AlTaO4 (space group C2/m, #12), Cl_{O}, site 4i at 0.14 0 0.03 / r²SCAN with HSE06 band edges (remark: further charges may be stable) / transition level above valence band (+1/0) 4.80 eV / transition level below conduction band (+1/0) 0.95 eV
AgCuAl2S4 (space group I-42m, #121), Cu_{Al} / r²SCAN with HSE06 band edges / transition level above valence band (+2/0) 0.19 eV / transition level below conduction band (+2/0) 2.39 eV / transition level above valence band (0/-1) 0.31 eV / transition level below conduction band (0/-1) 2.26 eV / transition level above valence band (-1/-2) 1.59 eV / transition level below conduction band (-1/-2) 0.98 eV
3C-SiC, nearest-neighbor C_{Si}–H_{i} pair / r2SCAN / transition level above valence band (+1/0) 1.07 eV
Zn2BeO3 (space group Imm2, #44), V_{Zn} / r²SCAN with HSE06 band edges / transition level above valence band (-1/-2) 1.76 eV / transition level below conduction band (-1/-2) 1.81 eV
ordered Hf0.75Zr0.25S2 (space group R-3m, #166), N_{S}, site 18h at 0.17 0.83 0.09 / r²SCAN+rVV10 with HSE06 band edges / transition level above valence band (0/-1) 0.03 eV / transition level below conduction band (0/-1) 1.67 eV
BaZn3Sn4O12 (space group Im-3), Cr on Sn's site / HSE06 / transition level above valence band (+2/+1) 0.28 eV / transition level below conduction band (+2/+1) 2.67 eV / transition level above valence band (+1/0) 0.66 eV / transition level below conduction band (+1/0) 2.29 eV / transition level above valence band (0/-1) 1.53 eV / transition level below conduction band (0/-1) 1.43 eV
monoclinic HfO2, nearest-neighbor Si_{Hf}–Zr_{Hf} pair / PBE0 (remark: some electrons of Si_Hf–Zr_Hf(-2) may be the host's own) / transition level above valence band (-1/-2) 5.36 eV
RhSF (space group P3m1, #156), Cl_{S} / r²SCAN+rVV10 with HSE06 band edges / transition level above valence band (+1/0) 1.28 eV / transition level below conduction band (+1/0) 0.77 eV / transition level above valence band (0/-1) 1.78 eV / transition level below conduction band (0/-1) 0.27 eV
Te2SO7 (space group Pmn2_1, #31), O_{i} / HSE06 (remark: The perfect crystal gains by a distortion that a defect or a carrier set off in another calculation, so it is probably unstable at 0 K, and these numbers are for the undistorted form) / transition level above valence band (+2/+1) 0.70 eV / transition level below conduction band (+2/+1) 3.75 eV / transition level above valence band (+1/0) 1.12 eV / transition level below conduction band (+1/0) 3.33 eV / transition level above valence band (0/-2) 1.71 eV / transition level below conduction band (0/-2) 2.74 eV
BaYAgSe3 (space group Cmcm, #63), F_{Se}, site 8f at 0 0.36 0.05 / r²SCAN+rVV10 with HSE06 band edges / transition level above valence band (+1/-1) 1.84 eV / transition level below conduction band (+1/-1) 0.23 eV
Mg2CdSe3 (space group Cc), Al on Mg's site, site 4a at 0 0.08 0 / DD-RSH-CAM / transition level above valence band (+1/0) 3.62 eV / transition level below conduction band (+1/0) 0.05 eV
ordered Hf0.75Zr0.25O2 (space group I-42m, #121), Co_{Hf}, site 4d at 0 0.5 0.25 / r²SCAN with HSE06 band edges (remark: further charges may be stable) / transition level above valence band (+3/+2) 1.17 eV / transition level below conduction band (+3/+2) 4.98 eV / transition level above valence band (+2/0) 1.43 eV / transition level below conduction band (+2/0) 4.73 eV / transition level above valence band (0/-1) 1.54 eV / transition level below conduction band (0/-1) 4.62 eV
BiCoSe (space group P2_13, #198), O_{Se} / r²SCAN with HSE06 band edges / transition level above valence band (+1/0) 0.56 eV / transition level below conduction band (+1/0) 0.27 eV
InAsSe3 (space group Cmc2_1, #36), Se_{i} / HSE06 / transition level above valence band (+2/0) 0.42 eV / transition level below conduction band (+2/0) 0.80 eV
PdSe2 (space group P2_1/c, #14), H_{i} / HSE06 / transition level above valence band (+1/-1) 0.65 eV / transition level below conduction band (+1/-1) 0.39 eV
La3GaO6 (space group Cmc21), La on Ga's site / DD-RSH-CAM / transition level above valence band (+1/0) 1.74 eV / transition level below conduction band (+1/0) 5.00 eV / transition level above valence band (0/-2) 5.61 eV / transition level below conduction band (0/-2) 1.13 eV / transition level above valence band (-2/-4) 5.78 eV / transition level below conduction band (-2/-4) 0.96 eV